{"formula": "orthorhombic Sb2Se3", "sg": "Pnma", "xc": "r2SCAN+rVV10", "unit cell volume [Å³]": 555.6, "number of atoms in the cell": 20}
{"formula": "tetragonal Al₈Ru₂Ni₃Rh₃", "sg": "P4/mmm", "xc": "SevenNet-0 (machine-learned potential)", "unit cell volume (Z = 1) [Å³]": 209.8}
{"formula": "monoclinic Sr₃WO₆ (tristrontium tungstate)", "sg": "C2/m", "xc": "r2SCAN", "unit cell volume (Z = 2) [Å³]": 297.2}
{"formula": "zinc-blende BP", "sg": "F-43m", "xc": "PBE", "unit cell volume [Å³]": 94.08, "number of formula units Z": 4}